- CdZnTe2 (P-4m2): MS2 volume of the conventional unit cell 124.8 Å³, number of atoms in the cell 4
- Pb2Si (Fm-3m, no. 225): DFT-LDA volume of the conventional unit cell 335.9 Å³, number of atoms in the cell 12, volume per atom 27.99 Å³
- AlB2In3N6 (Cm, no. 8): r2SCAN meta-GGA volume of the conventional unit cell 277.3 Å³, number of formula units Z 2, volume per atom 11.55 Å³
- NiAuIn (Imma): DFT (PBEsol) volume of the conventional unit cell 215.6 Å³, number of atoms in the cell 12
- AuSiSr (P2_13, no. 198): r2SCAN meta-GGA volume of the conventional unit cell (12 atoms) 292.7 Å³
- CrMgS4Sc (Imma, no. 74): r2SCAN meta-GGA volume of the conventional unit cell (Z = 4) 566.4 Å³
- V4Rh5 (I4/mmm): PET-OMat-S (machine-learned potential) volume of the conventional unit cell (18 atoms) 249.3 Å³
- CGe7 (C2/m, no. 12): GFN1-xTB (tight binding) volume of the conventional unit cell (Z = 4) 677.5 Å³